Calculated properties

According to r²SCAN+rVV10, Sb4SiTe7 in P-3m1, No. 164 has a theoretical minimum direct band gap of 0.24 eV and a theoretical energy gap including spin-orbit interaction of 0.00 eV.
According to HSE06, CaSbO3 in P21/c, No. 14 has a theoretical minimum direct band gap of 3.08 eV and a theoretical energy gap including spin-orbit interaction of 2.40 eV.
According to HSE06, C2H6MgO6 in P21/c, No. 14 has a theoretical minimum direct band gap of 6.96 eV and a theoretical energy gap including spin-orbit interaction of 6.94 eV.
According to HSE06, YScO3 in Ibca, No. 73 has a theoretical minimum direct band gap of 5.64 eV.
According to HSE06, C10H8N2O4S in P-1, No. 2 has a theoretical minimum direct band gap of 3.18 eV and a theoretical energy gap including spin-orbit interaction of 3.15 eV.
According to r2SCAN, La8Ga2Ti2O19 in Pm, No. 6 has a theoretical minimum direct band gap of 3.19 eV.
At the r²SCAN+U level, NaCaUBr6 in P-31c, No. 163 shows a theoretical minimum direct band gap of 2.44 eV and a theoretical energy gap including spin-orbit interaction of 2.19 eV.
According to HSE06, C11H16N2O6Zn in P1 has a theoretical minimum direct band gap of 5.34 eV and a theoretical energy gap including spin-orbit interaction of 5.31 eV.
According to HSE06, Sr2TiMoO6 in C2/m has a theoretical minimum direct band gap of 0.79 eV.
According to r²SCAN+rVV10, zinc-blende GaAs in F-43m has a theoretical minimum direct band gap of 1.03 eV. In experiments on GaAs (F-43m), the band gap is 1.42 eV (300 K, bulk).
At the HSE06 level, tialite (Al2TiO5) shows a theoretical minimum direct band gap of 5.01 eV.
According to r²SCAN+rVV10, C8H8O2Se in P-1 has a theoretical minimum direct band gap of 2.43 eV.
At the HSE06 level, Cs2BiInBr6 in P21/c, No. 14 shows a theoretical minimum direct band gap of 1.48 eV, a theoretical energy gap including spin-orbit interaction of 0.47 eV and a theoretical direct gap Eg,dir with spin-orbit coupling included of 0.47 eV.
According to HSE06, Sr3MgGeN4 in Pnna, No. 52 has a theoretical minimum direct band gap of 2.58 eV and a theoretical energy gap including spin-orbit interaction of 2.58 eV.
According to r²SCAN+U, Rb2NaPuBr6 in P21/c has a theoretical minimum direct band gap of 2.02 eV and a theoretical energy gap including spin-orbit interaction of 1.87 eV.
At the r2SCAN level, Na3Li3In2F12 garnet shows a theoretical minimum direct band gap of 6.28 eV.